Simulation summary

We ran r²SCAN+rVV10 on orthorhombic (NH4)2Mg3(SO4)3(OH)2·2H2O (Cmc2_1) and found that its bandgap pressure coefficient α_P is 105 meV/GPa, its calculated bandgap volume deformation potential α_V is -5.51 eV, its calculated a_V (lowest direct gap) is -5.51 eV and its hydrostatic bulk modulus is 52.4 GPa.
When orthorhombic ScCuSrSeS2 (Cmcm) is calculated with r2SCAN, the bandgap pressure coefficient α_P is 0.2 meV/GPa, the calculated bandgap volume deformation potential α_V is -0.01 eV, the calculated a_V (lowest direct gap) is -0.62 eV and the hydrostatic bulk modulus is 56.9 GPa.